{"formula": "mercury zinc nickel fluoride (HgZnNiF6)", "sg": "P-31c", "xc": "r2SCAN+U", "size of the spin moment per nickel atom with spin-orbit interaction included [μB]": 1.74}
{"formula": "indium aluminum nitride (In2AlN3)", "sg": "P3m1", "case": "neutral V_In (site 2 of 4), 36-atom cell", "xc": "r2SCAN", "total spin moment ms of the cell [μB]": 2.999}
{"formula": "InMo2O7F", "sg": "P2/c", "xc": "r2SCAN + spin-orbit coupling", "spin-splitting energy ΔE (VB) [meV]": 0.00, "valence-band spin-splitting coefficient α [eV Å]": 0.00, "spin splitting ΔCB [meV]": 0.00, "spin-splitting strength α in the conduction band [eV Å]": 0.00}
{"formula": "Cs2K2ZnAs2", "sg": "R-3m", "xc": "SevenNet-0 (machine-learned potential)", "Hill shear modulus [GPa]": 5.88, "E_VRH [GPa]": 15.08, "second-order elastic constant C11 [GPa]": 18.11, "second-order elastic constant C12 [GPa]": 7.33, "second-order elastic constant C13 [GPa]": 5.93, "second-order elastic constant C33 [GPa]": 31.27}
{"formula": "Fe2RhCo2NiGa2", "sg": "P-4m2", "xc": "PBEsol+DMFT", "largest persistent d-electron local moment in the paramagnet [μB]": 2.635, "highest instantaneous on-site magnetic moment of the d electrons [μB]": 2.822}
{"formula": "copper cadmium vanadium oxide (CuCd2V2O8)", "sg": "P-1", "xc": "r2SCAN", "average electron effective mass [m₀]": 10.00}
{"formula": "Sr3In2N4", "sg": "Pnna", "xc": "HSE06", "computed energy band gap [eV]": 1.8}
{"formula": "BaGa2GeS6", "sg": "P1", "xc": "r2SCAN", "modulus of the germanium nuclear quadrupole coupling e²Qq/h [MHz]": 7.40, "position of the highest-frequency peak in the germanium NQR spectrum [MHz]": 1.21}
{"formula": "tungsten vanadium carbide (WV2C)", "sg": "Cmcm", "xc": "BLYP", "electronic density of states near the Fermi level (within about 0.2 eV) [states/eV per atom]": 0.497}
{"formula": "Ta6NbMo5 intermetallic", "sg": "Immm", "xc": "r2SCAN", "electronic density of states near the Fermi level (within about 0.4 eV) [states/eV per atom]": 0.854, "Hill shear modulus [GPa]": 55.42, "E_VRH [GPa]": 153.8, "Poisson's ratio (Voigt–Reuss–Hill average)": 0.388, "polycrystalline P-wave velocity [km s⁻¹]": 4.714, "vt (polycrystal) [km s⁻¹]": 2.017}
{"formula": "titanium nitride (TiN)", "case": "(100)-oriented surface, sites: 1", "xc": "RPA, on RPBE's structures", "CO adsorption energy (RPA) [eV]": -0.41}
{"formula": "TeOF2", "sg": "P2_1", "case": "V_O, site 2a at 0.2 0.54 0.94, in the growth that favours it most", "xc": "r2SCAN+rVV10 with HSE06 band edges", "remark": "further charges may be stable", "formation energy at the VBM for charge state +2 [eV]": -4.73, "formation energy at the VBM for charge state +1 [eV]": -1.13, "formation energy at the VBM for charge state 0 [eV]": 1.18}
{"formula": "Ba2Pb3O8", "sg": "C2/m", "case": "temperature: 900, bands: hse06, carriers: electrons, doping: 19", "xc": "r2SCAN's bands fitted to HSE06's (with spin-orbit coupling)", "electronic band gap used (HSE06 hybrid functional, spin-orbit effects included) [eV]": 2.48}
{"formula": "FePSe4", "sg": "C2/m", "xc": "r2SCAN+rVV10", "mean bond length between the Fe site and its 6 nearest neighbours [Å]": 2.396}
{"formula": "Ti5Ga4", "sg": "P63/mcm", "case": "Ga and Ti on each other's sites, charge: 0", "xc": "r2SCAN", "swap energy ΔE_swap for two nearby atoms [eV]": 1.50}
{"formula": "antiperovskite Ca3GeN", "xc": "r2SCAN", "G [GPa]": 43, "elastic modulus (E) [GPa]": 104}
{"formula": "amorphous Ti49B31Ta20 alloy", "xc": "r2SCAN", "remark": "a learned potential made the glass", "harmonic specific heat at 500 K [J/g·K]": 0.366, "harmonic specific heat at 600 K [J/g·K]": 0.374}
{"formula": "InGa2Sn2", "sg": "P4/mbm", "xc": "r2SCAN", "width of the hyperbolic region [eV]": 0.00, "mean interband ε″ (800–2500 nm)": 90}
{"formula": "VOF3", "sg": "Pc", "xc": "r2SCAN+rVV10", "highest lattice vibrational frequency [1/cm]": 1057, "highest zone-center longitudinal optical phonon frequency [1/cm]": 1057, "⟨ωph⟩ [1/cm]": 370, "Debye temperature from the mean phonon frequency [K]": 710, "width of the widest forbidden frequency range between phonon bands [1/cm]": 196, "vibrational zero-point energy [meV/atom]": 68.8}
{"formula": "cesium neptunium bromide (Cs2NpBr6)", "sg": "Fm-3m", "xc": "r2SCAN+rVV10", "net magnetization [μB per atom]": 0.0}
{"formula": "potassium aluminum oxide (K3AlO3)", "sg": "C2/m", "case": "Ge_Al, 1 in 4", "xc": "r2SCAN+rVV10", "total spin moment ms of the cell [μB]": 1, "largest on-site spin moment [μB]": 0.129}
{"formula": "Li16Mn7MoTe8O48", "sg": "R3", "xc": "HSE06", "enthalpy of formation [eV atom⁻¹]": -1.5}
{"formula": "zinc nickel manganese fluoride (ZnNiMnF6)", "sg": "P-31c", "xc": "r2SCAN+U", "energy above hull (E_hull) [meV/atom]": 10, "calculated density [g/cm^3]": 4.57}
{"formula": "a-Te68Se16Ge11Si5", "xc": "r2SCAN", "remark": "a learned potential made the glass", "total dielectric constant (electronic + ionic)": 22.199}